Au2ZrSn (I4/mmm)
functional: r²SCAN
optical absorption per unit volume of a small spherical particle in water between 400 and 700 nm: 13 μm²/μm³
optical absorption per unit volume of a small spherical particle in water between 700 and 1350 nm: 5.1 μm²/μm³

Pt2CuZn8 (Immm, No. 71)
functional: r²SCAN
optical absorption per unit volume of a small spherical particle in water between 400 and 700 nm: 18 μm²/μm³
optical absorption per unit volume of a small spherical particle in water between 700 and 1350 nm: 3.2 μm²/μm³

YMnAl2 (Cmcm, No. 63)
functional: r²SCAN
optical absorption per unit volume of a small spherical particle in water between 400 and 700 nm: 17 μm²/μm³
optical absorption per unit volume of a small spherical particle in water between 700 and 1350 nm: 5.0 μm²/μm³

HoMnGe (Pnma)
functional: r²SCAN
optical absorption per unit volume of a small spherical particle in water between 400 and 700 nm: 15 μm²/μm³
optical absorption per unit volume of a small spherical particle in water between 700 and 1350 nm: 5.3 μm²/μm³

La3Pt2AgIn3 (P-62m, No. 189)
functional: r²SCAN
optical absorption per unit volume of a small spherical particle in water between 400 and 700 nm: 18 μm²/μm³
optical absorption per unit volume of a small spherical particle in water between 700 and 1350 nm: 4.3 μm²/μm³

YNi2Ga5 (Immm, No. 71)
functional: r²SCAN
optical absorption per unit volume of a small spherical particle in water between 400 and 700 nm: 13 μm²/μm³
optical absorption per unit volume of a small spherical particle in water between 700 and 1350 nm: 5.4 μm²/μm³

ordered RhIn0.2Ga0.8 (P4/mmm, No. 123)
functional: r²SCAN
optical absorption per unit volume of a small spherical particle in water between 400 and 700 nm: 16 μm²/μm³
optical absorption per unit volume of a small spherical particle in water between 700 and 1350 nm: 6.5 μm²/μm³

ScRhIrGa (F-43m, No. 216)
functional: r²SCAN
optical absorption per unit volume of a small spherical particle in water between 400 and 700 nm: 15 μm²/μm³
optical absorption per unit volume of a small spherical particle in water between 700 and 1350 nm: 4.1 μm²/μm³

LaIrGeSi (Cmcm, No. 63)
functional: r²SCAN
optical absorption per unit volume of a small spherical particle in water between 400 and 700 nm: 18 μm²/μm³
optical absorption per unit volume of a small spherical particle in water between 700 and 1350 nm: 8.0 μm²/μm³

NbSeS (P-3m1, No. 164)
functional: r²SCAN+rVV10
optical absorption per unit volume of a small spherical particle in water between 400 and 700 nm: 6.8 μm²/μm³
optical absorption per unit volume of a small spherical particle in water between 700 and 1350 nm: 2.9 μm²/μm³

YMgNi2In4 (Amm2)
functional: r²SCAN
optical absorption per unit volume of a small spherical particle in water between 400 and 700 nm: 14 μm²/μm³
optical absorption per unit volume of a small spherical particle in water between 700 and 1350 nm: 6.0 μm²/μm³

LaNi2PN (Cmcm, No. 63)
functional: r²SCAN
optical absorption per unit volume of a small spherical particle in water between 400 and 700 nm: 21 μm²/μm³
optical absorption per unit volume of a small spherical particle in water between 700 and 1350 nm: 8.2 μm²/μm³

Sc7Rh2S2 (Imm2, No. 44)
functional: r²SCAN
optical absorption per unit volume of a small spherical particle in water between 400 and 700 nm: 18 μm²/μm³
optical absorption per unit volume of a small spherical particle in water between 700 and 1350 nm: 6.1 μm²/μm³

LaNb2N3 (Immm)
functional: r²SCAN
optical absorption per unit volume of a small spherical particle in water between 400 and 700 nm: 18 μm²/μm³
optical absorption per unit volume of a small spherical particle in water between 700 and 1350 nm: 6.7 μm²/μm³

YCuSn2 (P4/nmm)
functional: r²SCAN
optical absorption per unit volume of a small spherical particle in water between 400 and 700 nm: 20 μm²/μm³
optical absorption per unit volume of a small spherical particle in water between 700 and 1350 nm: 3.8 μm²/μm³

Y2NiAl6Si4 (R-3m, No. 166)
functional: r²SCAN
optical absorption per unit volume of a small spherical particle in water between 400 and 700 nm: 12 μm²/μm³
optical absorption per unit volume of a small spherical particle in water between 700 and 1350 nm: 5.3 μm²/μm³